First-principles data

r2SCAN predicts that Sc₂CoAl₃ intermetallic (space group No. 194) has a nearest neighbours (Co–Al) of 2.55 Å and a nearest neighbours (Sc–Al) of 2.96 Å.
r2SCAN gives MgAg₆Au₅ intermetallic (space group No. 12) a nearest neighbours (Au–Au) of 2.82 Å, a nearest neighbours (Mg–Au) of 2.84 Å, a nearest neighbours (Ag–Ag) of 2.88 Å and a nearest neighbours (Ag–Au) of 2.90 Å.
r2SCAN predicts that platinum copper silicide (Pt₄Cu₃Si) (space group No. 139) has a nearest neighbours (Pt–Cu) of 2.56 Å and a nearest neighbours (Pt–Si) of 2.56 Å.
r2SCAN predicts that BaCu2Al2 (space group I4/mmm) has a nearest neighbours (Cu–Al) of 2.48 Å and a nearest neighbours (Ba–Cu) of 3.46 Å.
r2SCAN gives Rh₃In₃Ga intermetallic (space group No. 166) a nearest neighbours (Rh–Ga) of 2.70 Å and a nearest neighbours (Rh–In) of 2.70 Å.
r2SCAN gives Pd₄Au₃Sn intermetallic (space group No. 139) a nearest neighbours (Pd–Au) of 2.79 Å and a nearest neighbours (Pd–Sn) of 2.79 Å.
r²SCAN+rVV10 predicts that cesium scandium thorium telluride (Cs₃Sc₂ThTe₆) (space group No. 12) has a nearest neighbours (Sc–Te) of 2.99 Å, a nearest neighbours (Th–Te) of 3.13 Å and a nearest neighbours (Cs–Te) of 3.69 Å.
r2SCAN gives V2H (space group C2/m) a nearest neighbours (V–H) of 1.78 Å.
r2SCAN predicts that TlLa(SO₄)₂ (space group No. 166) has a nearest neighbours (S–O) of 1.48 Å, a nearest neighbours (La–O) of 2.51 Å and a nearest neighbours (Tl–O) of 3.14 Å.
r2SCAN gives Th₂Ag intermetallic (space group No. 140) a nearest neighbours (Ag–Ag) of 2.90 Å and a nearest neighbours (Th–Ag) of 3.23 Å.
r2SCAN gives TaFeRu2 (space group P4/mmm) a nearest neighbours (Fe–Ru) of 2.64 Å and a nearest neighbours (Ta–Ru) of 2.69 Å.
r2SCAN gives Y₂VGa₆ intermetallic (space group No. 164) a nearest neighbours (V–Ga) of 2.61 Å and a nearest neighbours (Y–Ga) of 3.09 Å.
r2SCAN gives Mg₆Ir₂Zn intermetallic (space group No. 136) a nearest neighbours (Mg–Zn) of 2.67 Å and a nearest neighbours (Mg–Ir) of 2.78 Å.
r²SCAN+rVV10 gives Ta₂Te₃S (space group No. 2) a nearest neighbours (Ta–S) of 2.42 Å and a nearest neighbours (Ta–Te) of 2.75 Å.
r2SCAN gives lanthanum cobalt silicide (La₁₂Co₆Si) (space group No. 204) a nearest neighbours (Co–Co) of 2.27 Å, a nearest neighbours (La–Co) of 2.80 Å and a nearest neighbours (La–Si) of 3.65 Å.
r2SCAN predicts that Cu₄Ag₃Au₂ intermetallic (space group No. 12) has a nearest neighbours (Cu–Ag) of 2.66 Å and a nearest neighbours (Cu–Au) of 2.66 Å.
r2SCAN gives Pt₆AuZn₅ intermetallic (space group No. 71) a nearest neighbours (Pt–Zn) of 2.60 Å and a nearest neighbours (Au–Zn) of 2.78 Å.
r2SCAN predicts that SrPdAgGa₂ intermetallic (space group No. 119) has a nearest neighbours (Ag–Ga) of 2.58 Å, a nearest neighbours (Pd–Ga) of 2.58 Å and a nearest neighbours (Sr–Pd) of 3.39 Å.
r2SCAN gives CaLa₂Y₂ intermetallic (space group No. 166) a nearest neighbours (Y–Y) of 3.65 Å, a nearest neighbours (La–Y) of 3.67 Å and a nearest neighbours (Ca–Ca) of 3.73 Å.
r2SCAN predicts that Sc₄PtAu₃ intermetallic (space group No. 25) has a nearest neighbours (Sc–Pt) of 2.69 Å and a nearest neighbours (Sc–Au) of 2.77 Å.
r2SCAN predicts that Ba₂Pd₁₂Bi₇ intermetallic (space group No. 147) has a nearest neighbours (Pd–Bi) of 2.72 Å and a nearest neighbours (Ba–Pd) of 3.37 Å.
r²SCAN+U+rVV10 gives potassium copper manganese chloride (KCuMnCl₅) (space group No. 15) a nearest neighbours (Cu–Cl) of 2.25 Å, a nearest neighbours (Mn–Cl) of 2.43 Å and a nearest neighbours (K–Cl) of 3.07 Å.
r²SCAN+rVV10 gives TlCuZrTe₂S (space group No. 63) a nearest neighbours (Cu–S) of 2.32 Å, a nearest neighbours (Cu–Te) of 2.59 Å, a nearest neighbours (Zr–S) of 2.65 Å and a nearest neighbours (Tl–S) of 3.28 Å.
r²SCAN+rVV10 predicts that rubidium lithium niobium telluride (Rb₂LiNbTe₄) (space group No. 70) has a nearest neighbours (Nb–Te) of 2.62 Å, a nearest neighbours (Li–Te) of 2.72 Å and a nearest neighbours (Rb–Te) of 3.77 Å.